Within r2SCAN+rVV10 shifted to the HSE06 gap, Po2Se [P63mc, hexagonal] is found to have an ordinary refractive index at 589 nm of 6.71 and a refractive index nc at 589 nm of 6.80.
Within r2SCAN shifted to the HSE06 gap, Sr(OH)I [C2/m] is found to have a refractive index at 10° from [001] at a wavelength of 589 nm of 1.83, a refractive index n along [010] at λ = 589 nm of 1.84 and a refractive index at 589 nm for light polarized almost perpendicular to the bc plane of 1.86.
Within r2SCAN shifted to the HSE06 gap, FeU2Se5 [C2/c] is found to have a refractive index at 30° from [001] at a wavelength of 589 nm of 2.86, a refractive index n along [010] at λ = 589 nm of 3.39 and a n (λ = 589 nm, E at 22° to a) of 3.71.
Within r2SCAN+rVV10 shifted to the HSE06 gap, Cs2CaCuBr5 [Cmc21] is found to have a refractive index n along [100] at λ = 589 nm of 1.79, a refractive index n along [010] at λ = 589 nm of 1.77 and a refractive index nc at 589 nm of 1.76.
Within r2SCAN+rVV10 shifted to the HSE06 gap, GaTa4Te6Se2 [Imm2] is found to have a refractive index n along [100] at λ = 589 nm of 3.49, a refractive index n along [010] at λ = 589 nm of 3.00 and a refractive index nc at 589 nm of 3.60.
C22H24O2 [P-1, triclinic] was studied in r2SCAN+rVV10 shifted to the HSE06 gap, where its n (λ = 589 nm, E at 55° to a) equals 1.54, its n (λ = 589 nm, E at 39° to a) equals 1.95 and its refractive index at 36° from [001] at a wavelength of 589 nm equals 2.03.
C13H13BrN2O4 [P-1] was studied in r2SCAN+rVV10 shifted to the HSE06 gap, where its n (λ = 589 nm, E at 42° to a) equals 1.68, its principal refractive index at 589 nm (38° from b) equals 1.87 and its refractive index at 13° from [001] at a wavelength of 589 nm equals 2.08.
TiC2O6 [P21/c, monoclinic] was studied in r2SCAN shifted to the HSE06 gap, where its refractive index at 589 nm normal to the ab plane equals 1.80, its refractive index n along [010] at λ = 589 nm equals 2.05 and its refractive index n along [100] at λ = 589 nm equals 2.07.